First-principles data

- bixbyite diindium trioxide (#206), Au_In (site 1 of 2), 1/16 substitution: DFT-r2SCAN net spin moment of the cell 2 μB, largest spin moment on one atom 0.899 μB
- NaCuMnCl₆ (#149): DFT-HSE06 sizes of the largest moments within atomic spheres (Mn) 4.39 μB, sizes of the largest moments within atomic spheres (Cu) 0.82 μB, sizes of the largest moments within atomic spheres (Cl) 0.12 μB
- HoNiGe₂ (#63): DFT-r2SCAN permittivity at 633 nm (ε1) 2.1, permittivity at 633 nm (ε2) 16
- AuCu₅ (#59), uniaxial strain ε = -1.5% along [001]: DFT-r2SCAN density of states within about 0.4 eV of the Fermi level 0.290 states/eV per atom, energy relative to the unstrained cell 1.462 meV/atom, uniaxial stress, positive in tension -2.661 GPa
- Hf₂Fe₃Si (#194): DFT-r2SCAN field gradient Vzz (Hf) -5.46 ×10²¹ V/m², field gradient's asymmetry (Hf) 0.00, quadrupole coupling size (Hf) 445 MHz, highest NQR line (Hf) 95.3 MHz, field gradient Vzz (Fe) -3.19 ×10²¹ V/m², field gradient's asymmetry (Fe) 0.52
- t-ZrO₂ (001) grown on monoclinic HfZrO₄ (001) [ferroelectric hafnia (100)]: r2SCAN+rVV10 with HSE06 band edges valence offset (film less substrate) -0.301 eV, conduction offset (film less substrate) -0.329 eV
- amorphous Al83Hf17 oxynitride with 28% N: r2SCAN+rVV10 (remark: a learned potential made the glass; this method failed its lab check; its conductivities tend to be low) Allen-Feldman thermal conductivity at 300 K 1.15 W/(m K), thermal diffusivity at 300 K 0.470 mm²/s
- Sc₆Ni₅Cu (#65): DFT-r2SCAN nearest neighbours (Sc–Ni) 2.71 Å, nearest neighbours (Sc–Cu) 2.75 Å
- zircon-type gadolinium orthovanadate, biaxially strained by +1.5% in the (100) plane: DFT-HSE06 net magnetic moment 1.17 μB per atom
- TiWGe (Pnma): DFT-r2SCAN absorption of a small sphere in water (400 to 700 nm) 12 μm²/μm³, absorption of a small sphere in water (700 to 1350 nm) 4.9 μm²/μm³
- Cs2Li2HfPo4 (C222): r2SCAN+rVV10 mean Bader charge (Cs) 0.77 e, mean Bader charge (Li) 0.87 e, mean Bader charge (Hf) 1.59 e, mean Bader charge (Po) -1.22 e
- MnNbPdSe₄ (#8): DFT-r2SCAN (remark: metallic, and in good metals electrons carry most of the heat) bulk over shear modulus 1.72, longitudinal sound speed 3.61 km/s, transverse sound speed 2.07 km/s, mean sound speed 2.30 km/s, Debye temperature 248 K, minimum lattice thermal conductivity 0.57 W/(m K)
- Ru2CuAl3 (Cmmm), at 5 GPa: DFT-PBEsol lowest optical phonon at the zone centre (negative if imaginary) 139.6 cm⁻¹
- Mg₈SbP₃N₁₂ (#8): DFT-HSE06 calculated band gap with spin-orbit coupling 3.90 eV
- Sc4GeSe3 (P2/c): DFT (LDA) (remark: doubtful: it includes the strain energy of another functional's geometry) formation energy -1.61 eV per atom
- Ba₁.₅Sr₀.₅SiO₄ (#62), randomly substituted solid solution: DFT-r2SCAN volume 15.5 Å³ per atom
- MgBeSn₂P₄ (#82), O_P: r2SCAN with HSE06 band edges zero phonon line (electron capture at charge 0) 1.00 eV, relaxation energy (electron capture at charge 0) 0.48 eV, mean phonon energy (electron capture at charge 0) 28 meV, lower bound on the Huang Rhys factor (electron capture at charge 0) 16.8, classical barrier to nonradiative capture (electron capture at charge 0) 0.14 eV, emission peak if radiative (electron capture at charge 0) 0.52 eV
- MgTeO3 (R-3): DFT-r2SCAN net magnetic moment 0.00 μB per atom
- Mn₂Cl₂BrI (#160), uniaxial strain ε = -0.5% along [0001]: rev-vdW-DF2 net magnetic moment 1.67 μB per atom
- KCrTeO6 (P312): DFT-HSE06 calculated least direct gap 2.61 eV, calculated band gap with spin-orbit coupling 2.54 eV
- Na₃In₃Ga₂N₆ (#174): DFT-r2SCAN density of states within about 0.4 eV of the Fermi level 0.461 states/eV per atom
- rhombohedral lanthanum gallium oxide(101̄1) surface, terminated by half a layer of LaO over O, from the bulk band edges: DFT-r2SCAN surface ionization energy 5.66 eV
- La8Ir4Au (R-3m): DFT-r2SCAN resistivity times mean free path along worst axis 31.7 ×10⁻¹⁶ Ω m²
- ScZr₁₂Zn₃ (#123): DFT-r2SCAN states at the Fermi level 0.95 per eV per atom
- ThTa₂O₇ (#12): DFT-r2SCAN depth of the self-trapped hole's level 2.22 eV, hole self-trapping energy 0.819 eV
- K4CdP2 (R-3m), at 300 K: r2SCAN+rVV10 lattice thermal conductivity within one 100 nm grain (a) 1.2 W/(m K), lattice thermal conductivity within one 100 nm grain (b) 1.2 W/(m K), lattice thermal conductivity within one 100 nm grain (c) 1.0 W/(m K)
- TaWSi₄(111) surface (#123): r2SCAN+rVV10 surface energy 2.85 J/m²
- BaAl₂Se₄ (#97): r2SCAN+rVV10 mean Bader charge (Ba) 1.52 e, mean Bader charge (Al) 2.23 e, mean Bader charge (Se) -1.50 e
- Y₈GeSb₃Te₄ (#166): r2SCAN+rVV10 volume 28.8 Å³ per atom
- Pt₂AlSn (#11): DFT-r2SCAN field gradient Vzz (Al) -2.59 ×10²¹ V/m², field gradient's asymmetry (Al) 0.67, quadrupole coupling size (Al) 9.19 MHz, highest NQR line (Al) 2.57 MHz, field gradient Vzz (Sn) 7.88 ×10²¹ V/m², field gradient's asymmetry (Sn) 0.77
- P4/nmm CaHCl(001) on C2/m Ga2O3(100): r2SCAN+rVV10 with HSE06 band edges valence offset (film less substrate) 0.566 eV, conduction offset (film less substrate) 1.32 eV
- BaAu2Bi2 (I4/mmm): r2SCAN+rVV10 wavelength (dip in reflectance) 520 nm, reflectance (dip in reflectance) 40 %